| formula | symmetry | case | functional | remark | result |
|---|---|---|---|---|---|
| Nb2Se2S | P21/m | - | DFT-r2SCAN | - | elastic constant (C11) 126 GPa; elastic constant (C12) 37.3 GPa; elastic constant (C13) 54.3 GPa; elastic constant (C22) 170 GPa; elastic constant (C23) 48.6 GPa; elastic constant (C33) 147 GPa |
| Ga3Pd7 | C2/m | (510) surface, Pd termination above Pd and Pd3Ga3 | DFT-r2SCAN | - | outer atoms move out from slab middle (Pd) -0.17 Å |
| Sn2PtPdBa | P4/nmm | - | DFT-r2SCAN | - | states at the Fermi level 0.51 per eV per atom |
| CuCoSc4 | P4/mmm | - | r²SCAN + SOC | - | orbital moments (spins along c, Co) 0.043 μB; orbital moments (spins along a, Co) 0.045 μB |
| Al3In3P2Sb4 | P3m1 | - | DFT-PBEsol | without LO-TO splitting | highest zone-center phonon 409 cm-1 |
| ordered Hg0.5Cd0.5S0.5Te0.5 | R3m | +1% (0001) biaxial strain | DFT-r2SCAN | - | lowest optical phonon at the zone centre (negative if imaginary) 20.40 cm⁻¹ |
| CuIn2GeO6 | P1 | - | DFT-r2SCAN | - | volume 11.1 Å³/atom |
| CrTeSe4 | P2/m | - | r²SCAN+rVV10 | - | elastic constant (C11) 27.1 GPa; elastic constant (C12) 19.3 GPa; elastic constant (C13) 26.6 GPa; elastic constant (C22) 105 GPa; elastic constant (C23) 27.4 GPa; elastic constant (C33) 122 GPa |
| Ba2ReH7 | Fmm2 | - | DFT-HSE06 | - | theoretical least direct gap 2.61 eV; theoretical band gap with spin-orbit coupling 2.27 eV; theoretical least direct gap with spin-orbit coupling 2.57 eV |
| Ru2Cd2O7 | Fd-3m | - | DFT-r2SCAN | - | magnetic moment 0.00 μB/atom |
| ZnPt3 | Cmmm | - | DFT-r2SCAN | - | field gradient Vzz (Zn) 2.23 ×10²¹ V/m²; field gradient's asymmetry (Zn) 0.63; quadrupole coupling size (Zn) 6.58 MHz; highest NQR line (Zn) 1.85 MHz |
| RuCsH2Cl8 | C2/m | - | r²SCAN+rVV10 | - | mean Bader basin volume (Cs) 37.5 Å³; mean Bader basin volume (Ru) 11.8 Å³; mean Bader basin volume (H) 3.4 Å³; mean Bader basin volume (Cl) 30.3 Å³ |
| PuPb2O5 | C2/m | - | DFT-r2SCAN | - | electron mass (along b) 3.0 m_e; electron mass (at 14° from the normal to the bc plane) 14 m_e; electron mass (at 14° from c) 17 m_e |
| Ni2Fe3 | Immm | - | DFT-r2SCAN | - | density 8.29 g/cm³ |
| AgCa2BaF8 | P-1 | - | DFT-r2SCAN | - | mean spins with what they induce (Ag) 1 μB |
| FeMgNaF6 | P321 | - | r²SCAN+U | - | electrons per atom (filled shells, Fe 3d) 5.5; band centre from the valence band top (filled shells, Fe 3d) -4.99 eV; electrons per atom (filled shells, F 2p) 5.8; band centre from the valence band top (filled shells, F 2p) -2.08 eV |
| GaAlSe3 | R32 | - | DFT-r2SCAN | - | volume 21.0 Å³/atom |
| In5As3S3 | Pmm2 | electrons | r²SCAN + SOC | The undoped crystal's own electrons and holes change the coefficient by 10 μV/K or more up to 10¹⁸ per cm³ at 900 K, and the second set's often at heavier doping and lower temperature too. Those values hang on the gap, and on giving electrons and holes the same relaxation time. r2SCAN usually makes a gap too narrow. HSE06 gives these bands a gap of 0.98 eV | highest power factor over relaxation time (300 K) 1.3 ×10¹⁰ W/(m K² s); highest power factor over relaxation time (600 K) 3.5 ×10¹⁰ W/(m K² s); highest power factor over relaxation time (900 K) 6.3 ×10¹⁰ W/(m K² s) |
| HgCu2GeTe3S | Cm | - | r²SCAN + SOC | The undoped crystal's own electrons and holes change the coefficient by 10 μV/K or more up to 10²⁰ per cm³ at 300 K, up to 10²⁰ at 600 K and up to 10²⁰ at 900 K, and the second set's often at heavier doping and lower temperature too. Those values, of which some even have their sign reversed, hang on the overlap, and on giving electrons and holes the same relaxation time. r2SCAN can close a real gap. HSE06 gives these bands a gap of 0.27 eV | undoped conductivity over relaxation time (300 K) 4.2 ×10¹⁸ per Ω m s; undoped conductivity over relaxation time (600 K) 5.7 ×10¹⁸ per Ω m s; undoped conductivity over relaxation time (900 K) 8.2 ×10¹⁸ per Ω m s |
| Ga3Ni2 | P-3m1 | - | DFT-r2SCAN | - | interband ε2 (3 eV) 13; interband ε2 (5 eV) 12 |
| Ti4Pd3CaO12 | Im-3 | (110) surface, 2 O termination above O, from the bulk band edges | DFT-HSE06 | - | surface electron affinity 4.67 eV |
| ScHfN2 | R-3m | - | DFT-r2SCAN | - | wavelength (dip in reflectance) 470 nm; reflectance (dip in reflectance) 1 % |
| Cu2Ag2Co | I4/mmm | - | DFT-r2SCAN | without LO-TO splitting | highest zone-center phonon 244 cm-1 |
| Sn4PdS3 | Pm | - | r²SCAN+rVV10 | - | mean Bader basin volume (Pd) 22.9 Å³; mean Bader basin volume (Sn) 21.5 Å³; mean Bader basin volume (S) 24.6 Å³ |
| CdLi2SiS2Se2 | Cc | +1.5% (001) biaxial strain, out-of-plane dimension fixed | DFT-PBEsol | - | hole mass (harmonic mean over directions) 0.809 m_e; energy relative to the unstrained cell 2.647 meV/atom; mean in-plane stress, positive in tension 1.355 GPa |
| InZr3N2 | P63/mmc | - | DFT-r2SCAN | - | shear modulus 103 GPa; Young's modulus 258 GPa |
| GaFe3Ta2 | P63/mmc | - | DFT-r2SCAN | metallic, and in good metals electrons carry most of the heat | bulk over shear modulus 1.78; longitudinal sound speed 5.20 km/s; transverse sound speed 2.95 km/s; mean sound speed 3.28 km/s; Debye temperature 409 K; minimum lattice thermal conductivity 1.1 W/(m K) |
| GaCuTi2 | P4/mmm | - | DFT-r2SCAN | - | colour CIELAB (L*) 75; colour CIELAB (a*) 1; colour CIELAB (b*) -2; colour CIELAB (C*) 2 |
| NiFeAs | Pm | - | DFT-r2SCAN | - | resistivity times mean free path along worst axis 89.1 ×10⁻¹⁶ Ω m² |
| NpCs2Br4Cl2 | C2/m | 237Np Mössbauer spectrum | DFT-r2SCAN | - | isomer shift against NpAl2 (Np) -3 mm/s |
| MnSrSi4O10 | P4/ncc | - | r²SCAN+U | - | electron effective mass 0.69 m_e |
| Rh6ZrU | P4/mmm | - | DFT-r2SCAN | - | wavelength (dip in reflectance) 540 nm; reflectance (dip in reflectance) 46 % |